crystal; space group; case; theory; result
monoclinic potassium erbium tungstate; -; -; r²SCAN; elastic constant (C46) -18.8 GPa
RbKRuO4; P21/m; -; r²SCAN; "energy above hull 40 meV/atom; cohesive energy 4.20 eV/atom; density 3.36 g/cm³"
Sc5SiS5(001) surface; C2/m; terminated by S over ScS; r²SCAN; work function 5.6 eV
δ-Ni2Si(001) covered by monoclinic Hf2Te(001); -; -; r2SCAN+rVV10; "work of separation 2.16 J/m²; shortest distance across 2.59 Å; contact potential -1.33 eV"